r2SCAN predicts that Nb3B2 in P4/mbm has a unit cell volume of 126.9 Å³ and a number of atoms in the cell of 10.